{"formula": "ScSbTe3", "sg": "Pnma", "case": "Sn on Sc's site", "xc": "the study of a defect in HSE06 (with r²SCAN's lattice and size correction)", "defect acceptor ionization energy EA − EV calculated with HSE06 [eV]": 0.53, "distance of the deepest charge transition level from the closer band edge, calculated with HSE06 [eV]": 0.53, "HSE06 depth of the Sn donor level below the CBM [eV]": 0.81}